Calculations on BaSrZrTaO6 (P4/nmm) with HISS+SOC (remark: doubtful: it includes the strain energy of another functional's geometry) yield a total energy with respect to the F-43m-ordered phase of -4.080 meV/atom.